DFT results

hexagonal cesium nickel tribromide (CsNiBr<sub>3</sub>) in P6<sub>3</sub>/mmc by r2SCAN+U+rVV10 → separation of the two highest valence bands in the VBM spin channel 0.00 eV
orthorhombic MgMoO<sub>4</sub>Sc in Imma by r2SCAN+U → separation of the two highest valence bands in the VBM spin channel 0.00 eV
trigonal CrO<sub>6</sub>UY in P-31c by r2SCAN+U → separation of the two highest valence bands in the VBM spin channel 0.00 eV
tetragonal C<sub>8</sub>Cs<sub>4</sub>N<sub>8</sub>S<sub>8</sub>U in P4/n by r2SCAN+rVV10 → separation of the two highest valence bands in the VBM spin channel 0.00 eV, energy separation between the spin-up and spin-down valence-band maxima 1.07 eV
La3GdO4Cl4 in Pmm2 by DFT-r2SCAN → separation of the two highest valence bands in the VBM spin channel 0.00 eV
Ba2CuPuO6 in I4/m by DFT-r2SCAN → separation of the two highest valence bands in the VBM spin channel 0.23 eV
Lu3Ni5O12 in Ia-3d by r2SCAN+U → separation of the two highest valence bands in the VBM spin channel 0.00 eV
orthorhombic As<sub>2</sub>Rb<sub>2</sub>V in Ibam by r2SCAN+rVV10 → separation of the two highest valence bands in the VBM spin channel 0.10 eV
monoclinic CaPaTe<sub>4</sub>Tl<sub>2</sub> in P2/m by r2SCAN+rVV10 → separation of the two highest valence bands in the VBM spin channel 0.68 eV
Ba2CuZnFe2F14 in C2/c by r2SCAN+U → separation of the two highest valence bands in the VBM spin channel 0.00 eV, energy separation between the spin-up and spin-down valence-band maxima 0.83 eV
cubic CeFr<sub>2</sub>I<sub>6</sub>Li in Fm-3m by r2SCAN+U → separation of the two highest valence bands in the VBM spin channel 0.42 eV, energy separation between the spin-up and spin-down valence-band maxima 0.43 eV
Sr2ScNpO6 in P21/c by DFT-r2SCAN → separation of the two highest valence bands in the VBM spin channel 0.00 eV
cubic F<sub>6</sub>VZr in Fm-3m by r2SCAN+U → separation of the two highest valence bands in the VBM spin channel 0.00 eV
rhombohedral Ag<sub>2</sub>Br<sub>6</sub>Re in R-3 by r2SCAN+rVV10 → separation of the two highest valence bands in the VBM spin channel 0.04 eV
trigonal F<sub>9</sub>Ni<sub>2</sub>Rb<sub>3</sub>Zn in P-3m1 by r2SCAN+U → separation of the two highest valence bands in the VBM spin channel 0.00 eV
trigonal Ba<sub>3</sub>BiFe<sub>2</sub>O<sub>8</sub> in P-3m1 by r2SCAN+U → separation of the two highest valence bands in the VBM spin channel 0.00 eV
monoclinic Cl<sub>6</sub>CrCsPu in C2 by r2SCAN+U+rVV10 → separation of the two highest valence bands in the VBM spin channel 0.08 eV
rhombohedral TlCmTe<sub>2</sub> in R-3m by r2SCAN+rVV10 → separation of the two highest valence bands in the VBM spin channel 0.74 eV
monoclinic Ca<sub>2</sub>Cl<sub>8</sub>PuRb in P2/m by r2SCAN+rVV10 → separation of the two highest valence bands in the VBM spin channel 0.20 eV, energy separation between the spin-up and spin-down valence-band maxima 1.92 eV
cubic Ca<sub>2</sub>CoH<sub>6</sub>Li in Fm-3m by DFT-r2SCAN → separation of the two highest valence bands in the VBM spin channel 0.05 eV
monoclinic Cs<sub>3</sub>Ge<sub>2</sub>O<sub>11</sub>U<sub>2</sub> in P2<sub>1</sub>/c by r2SCAN+U → separation of the two highest valence bands in the VBM spin channel 0.00 eV, energy separation between the spin-up and spin-down valence-band maxima 1.13 eV
triclinic Cr<sub>2</sub>O<sub>14</sub>P<sub>4</sub>Ra in P-1 by r2SCAN+U → separation of the two highest valence bands in the VBM spin channel 0.02 eV
monoclinic rhodium pentafluoride (RhF<sub>5</sub>) in C2/c by r2SCAN+rVV10 → separation of the two highest valence bands in the VBM spin channel 0.00 eV
tetragonal Cu<sub>2</sub>GeMnS<sub>4</sub> in I-42m by DFT-r2SCAN → separation of the two highest valence bands in the VBM spin channel 0.01 eV